Simulation summary

At the SevenNet-0 (machine-learned potential) level, LaBiRuAlO6 (space group R3, No. 146) shows a unit cell volume (hexagonal axes) of 361.6 Å³ and a number of formula units Z of 3.

According to DFT-PBEsol, In4NP3 (space group Cm, No. 8) has a unit-cell volume (16 atoms) of 361.1 Å³.

At the PBE+D3 level, CaMgSiO4 olivine shows a volume of the unit cell (Z = 4) of 341.3 Å³.

According to rev-vdW-DF2, Ga2SeS (space group R3m, No. 160) has a cell volume V (hexagonal axes) of 280.1 Å³, a number of formula units Z of 3 and a volume per atom of 23.34 Å³.

At the DFT-r2SCAN level, Gd2MgSeS3 (space group R-3m) shows a unit-cell volume (hexagonal axes, 42 atoms) of 1097 Å³.

At the SevenNet-l3i5+D3(BJ) (machine-learned potential) level, HfZrSnS6 (space group Cm, No. 8) shows a conventional cell volume of 396.1 Å³ and a number of atoms in the cell of 18.

According to DFT-PBE, Th2Ag (space group I4/mcm, No. 140) has a volume of the conventional unit cell (12 atoms) of 338.0 Å³.

According to CHGNet 0.3.0 (machine-learned potential), CsCl-type TiRu has a volume of the unit cell (2 atoms) of 29.37 Å³.

According to r2SCAN+rVV10, SnP2O6 (space group C2) has a unit cell volume of 245.3 Å³, a number of formula units Z of 2 and a volume per atom of 13.63 Å³.

According to DFT-PBEsol, Cu2O (space group Pn-3m, No. 224) has a conventional cell volume (6 atoms) of 75.44 Å³.

According to AM05, Hg2PbP2 (space group P-4m2, No. 115) has a unit cell volume of 113.0 Å³ and a number of formula units Z of 1.

At the rev-vdW-DF2 level, AlPN2 (space group Pmma, No. 51) shows a unit cell volume (Z = 2) of 93.67 Å³.

At the rev-vdW-DF2 level, SnSb2Se2Te2 (space group R3m, No. 160) shows a cell volume (hexagonal axes) of 624.3 Å³ and a number of atoms in the cell of 21.

According to PBE+D3, CdBiO2Cl (space group P21/m, No. 11) has a cell volume V of 198.3 Å³ and a number of atoms in the cell of 10.

According to PET-OMAD-S (machine-learned potential), Cu2Hg2Ga2TeS5 (space group P1, No. 1) has a volume of the conventional unit cell of 260.6 Å³ and a number of atoms in the cell of 12.

According to PET-OMAD-S (machine-learned potential), ordered In0.5Ga0.5As (space group P3m1, No. 156) has a volume of the unit cell of 204.1 Å³ and a number of atoms in the cell of 8.